| Formula | Symmetry | Method | Remark | Result |
|---|---|---|---|---|
| monoclinic Mg2TaN3 | C2/c | PET-OMAD-S (machine-learned potential) | - | unit cell volume (24 atoms) 293.3 Å³ |
| cubic CsRbSnI6 | F-43m | DFT-PBEsol | - | unit cell volume 1525 Å³; number of atoms in the cell 36 |
| orthorhombic CeRh | Cmcm | DFT-r2SCAN | - | unit cell volume (Z = 4) 173.1 Å³; volume per atom 21.64 Å³ |
| tetragonal Y3Co2Ga | P4/mmm | DFT-PBEsol | - | unit cell volume (6 atoms) 116.3 Å³; volume per atom 19.38 Å³ |
| trigonal SnGeSi2O8 | P3 | DFT-PBEsol | - | unit cell volume 214.3 Å³; number of formula units Z 1 |
| CaMn2Sn2 | I4/mmm | DFT-r2SCAN | - | unit cell volume 237.3 Å³; number of formula units Z 2; volume per atom 23.73 Å³ |
| tetragonal MnO | P4_2/mmc | DFT (LDA) | not the ground state | unit cell volume 40.36 Å³; number of formula units Z 2 |
| cubic TiV2Mo | Fm-3m | PET-OMat-S (machine-learned potential) | - | unit cell volume 236.1 Å³; number of formula units Z 4 |
| Cs5HBr3F | Cm | DFT-PBEsol | - | unit cell volume 785.2 Å³; number of formula units Z 2; volume per atom 39.26 Å³ |
| cassiterite (SnO2) | - | rigid-ion Morse (force field) | - | unit cell volume 71.81 Å³; number of formula units Z 2 |
| monoclinic Mg2FeNb2O8 | C2/c | r2SCAN+U | - | unit cell volume (Z = 4) 584.0 Å³ |
| PtCuGaAl | F-43m | DFT-PBEsol | - | unit cell volume 220.3 Å³; number of formula units Z 4 |
| trigonal NaRbTeSe | P3m1 | PET-OMAD-S (machine-learned potential) | - | unit cell volume 143.6 Å³; number of formula units Z 1 |
| trigonal Y3Sc2InAs6 | P3m1 | PET-OMAD-S (machine-learned potential) | - | unit cell volume (12 atoms) 267.4 Å³; volume per atom 22.28 Å³ |
| trigonal BaLa2SnTe2 | P-3m1 | DFT-r2SCAN | - | unit cell volume 229.0 Å³; number of atoms in the cell 6; volume per atom 38.17 Å³ |
| orthorhombic HfZr2Pt3Zn3 | Amm2 | DFT-PBEsol | - | unit cell volume 304.6 Å³; number of atoms in the cell 18 |
| cubic Ni2PbO4 | Fd-3m | DFT-PBEsol | doubtful | unit cell volume 650.8 Å³; number of formula units Z 8 |
| UNiSn2 | P4/nmm | DFT-r2SCAN | not the ground state; doubtful | unit cell volume (Z = 2) 176.6 Å³ |
| NbSe5 | Cmcm | r2SCAN+rVV10 | - | unit cell volume (24 atoms) 598.3 Å³ |
| monoclinic Fe3Zn3B | Pm | DFT-r2SCAN | - | unit cell volume (7 atoms) 90.44 Å³ |
| monoclinic MnH2Cl4 | C2/m | r2SCAN+U+rVV10 | - | unit cell volume 276.5 Å³; number of atoms in the cell 14 |
| antifluorite Rb2O | - | DFT (LDA) | - | unit cell volume (Z = 4) 279.1 Å³ |
| orthorhombic Cs2LiCuH4 | Fddd | DFT-r2SCAN | - | unit cell volume (Z = 8) 1272 Å³; volume per atom 19.87 Å³ |
| KTlH2Br4 | I422 | B3LYP | - | unit cell volume 496.5 Å³; number of formula units Z 2 |
| SnGeO | R-3m | r2SCAN+rVV10 | - | unit cell volume (hexagonal axes) 401.2 Å³; number of atoms in the cell 18 |
| orthorhombic Nb3AgHg | Fmm2 | DFT-r2SCAN | - | unit cell volume 366.4 Å³; number of formula units Z 4 |
| tetragonal In2CuSn | P4/mmm | PET-OMat-S (machine-learned potential) | - | unit cell volume 90.62 Å³; number of formula units Z 1; volume per atom 22.66 Å³ |
| TmCuO2 | P3m1 | DFT-r2SCAN | - | unit cell volume (4 atoms) 51.80 Å³; volume per atom 12.95 Å³ |
| tetragonal Ti2Cu3 | I4/mmm | DFT-HSE06 | doubtful | unit cell volume 139.2 Å³; number of atoms in the cell 10 |
| trigonal Co2In3 | P-3m1 | DFT-PBEsol | - | unit cell volume 85.54 Å³; number of atoms in the cell 5 |
| tetragonal La2Pt2O5 | P4_2/m | DFT-r2SCAN | - | unit cell volume (Z = 2) 255.2 Å³; volume per atom 14.18 Å³ |
| trigonal PbSi7C8 | P3m1 | SevenNet-l3i5 (machine-learned potential) | - | unit cell volume (Z = 1) 181.6 Å³ |